First-principles data

* Ru3Co3Ni (I4mm): HSEsol theoretical VBM–CBM gap 0.00 eV
* Se2O5 (#14): hybrid DFT (HSE06) theoretical VBM–CBM gap 4.68 eV
* Fe2GeSi (#123): hybrid DFT (HSE06) theoretical VBM–CBM gap 0.00 eV
* ZnMgRb2F6 (#123): hybrid DFT (HSE06) theoretical VBM–CBM gap 7.67 eV
* ZnCaRb2F6 (#225): hybrid DFT (HSE06) theoretical VBM–CBM gap 8.00 eV
* SnMgSr2S5 (#36): DFT (r2SCAN) theoretical VBM–CBM gap 1.00 eV
* Sn2PbGeTe4 (#8): hybrid DFT (HSE06) theoretical VBM–CBM gap 0.64 eV
* CH3Cl3Sn (Pnma), at 2 GPa: r²SCAN0 theoretical VBM–CBM gap 6.18 eV
* Ga2Zr5Si2 (#64): DFT (r2SCAN) theoretical VBM–CBM gap 0.00 eV
* Cr2Sr5N7 (#2): hybrid DFT (HSE06) theoretical VBM–CBM gap 2.16 eV
* In3AlO6 (P-6m2), +1.6% uniaxial strain along [11-20], other dimensions held: DD-r²SCANH theoretical VBM–CBM gap 3.46 eV
* Ag3PdLa4 (#25), ε_biax = +0.75% in the (001) plane: vdW-DF2 theoretical VBM–CBM gap 0.00 eV
* PbTe (#63): hybrid DFT (HSE06) theoretical VBM–CBM gap 1.03 eV; vs measured: PbTe (rock salt, Fm-3m): band gap 0.32 eV (300 K)
* YBaNO (#123): hybrid DFT (HSE06) theoretical VBM–CBM gap 0.92 eV
* chalcopyrite CuGaTe2 (I-42d): PBE0 theoretical VBM–CBM gap 1.95 eV; vs measured: band gap 1.2 eV (chalcopyrite, 300 K)
* Al2InAs2P (#156): QSGW theoretical VBM–CBM gap 1.88 eV